{"formula": "CdZn2S2Se", "sg": "I-4m2, #119", "xc": "Stillinger-Weber (force field)", "volume of the unit cell (Z = 2) [Å³]": 270.6}
{"formula": "GaIn3O6", "sg": "R3, #146", "xc": "DFT-PBEsol", "cell volume (hexagonal axes) [Å³]": 358.4, "number of formula units Z": 3, "volume per atom [Å³]": 11.95}
{"formula": "Cs6AgSbTe", "sg": "Imm2", "xc": "r2SCAN+rVV10", "unit-cell volume [Å³]": 1049, "number of atoms in the cell": 18}
{"formula": "MnFe3", "sg": "P4/mmm, #123", "xc": "SevenNet-l3i5 (machine-learned potential)", "remark": "doubtful: it relaxed to a cell whose proportions differ from the given one's by over 8%", "unit-cell volume [Å³]": 44.68, "number of atoms in the cell": 4}
{"formula": "NaAgSiF6", "sg": "P-31c, #163", "xc": "DFT-r2SCAN", "unit cell volume [Å³]": 238.1, "number of atoms in the cell": 18}
{"formula": "CuAuO2", "sg": "R-3m", "xc": "DFT-PBEsol", "unit cell volume (hexagonal axes) [Å³]": 168.1, "number of atoms in the cell": 12}
{"formula": "SiC3", "sg": "P-4m2, #115", "xc": "Tersoff (force field)", "cell volume V [Å³]": 35.12, "number of atoms in the cell": 4}
{"formula": "Hg2Cd4S3Se3", "sg": "P3m1, #156", "xc": "SOGGA", "conventional cell volume [Å³]": 316.9, "number of formula units Z": 1, "volume per atom [Å³]": 26.41}
{"formula": "CoNiAl2", "sg": "P4/mmm, #123", "xc": "DFT-r2SCAN", "conventional cell volume (Z = 3) [Å³]": 140.4}
{"formula": "Heusler Ni2NbGa", "sg": "Fm-3m, #225", "xc": "B3LYP", "volume of the unit cell [Å³]": 216.3, "number of atoms in the cell": 16}
{"formula": "ferruccite (sodium fluoroborate)", "sg": "Cmcm, #63", "xc": "vdW-DF2", "unit cell volume (24 atoms) [Å³]": 291.8, "volume per atom [Å³]": 12.16}
{"formula": "ZnCdGa4O8", "sg": "C2/m, #12", "xc": "GFN1-xTB (tight binding)", "unit-cell volume (28 atoms) [Å³]": 321.7}
{"formula": "ordered Hf0.5Ti0.5N", "sg": "Pmmn, #59", "xc": "SevenNet-l3i5 (machine-learned potential)", "unit-cell volume (8 atoms) [Å³]": 85.88}
{"formula": "LuClI2", "sg": "P2_1/m, #11", "xc": "rVV10", "volume of the conventional unit cell (Z = 2) [Å³]": 273.0}
{"formula": "Al8NP7", "sg": "P-4m2", "xc": "GFN1-xTB (tight binding)", "conventional cell volume [Å³]": 324.5, "number of atoms in the cell": 16}
{"formula": "Sc2B3N5", "sg": "R3m, #160", "xc": "CHGNet 0.3.0 (machine-learned potential)", "conventional cell volume (hexagonal axes) [Å³]": 264.9, "number of formula units Z": 3}